DFT results

Formula, Symmetry, Theory, Result
α-SrGeP2O8, -, r2SCAN shifted to the HSE06 gap, "refractive index at 589 nm at 10° to the c axis 1.65; n (E ∥ b, λ = 589 nm) 1.66; n (λ = 589 nm, E at 35° to a) 1.68"
manganese scandium vanadium oxide (MnSc2VO6), "P1, No. 1", r2SCAN+U shifted to the HSE06 gap, refractive index at 589 nm in a direction 45° from the b axis 2.22; refractive index at 589 nm in a direction 47° from the b axis 2.38; refractive index at 589 nm at 38° to the c axis 2.54
FrI2F, P4/mmm, r2SCAN+rVV10 shifted to the HSE06 gap, "n(E ⊥ c) at 589 nm 1.74; n (E ∥ c, λ = 589 nm) 2.75"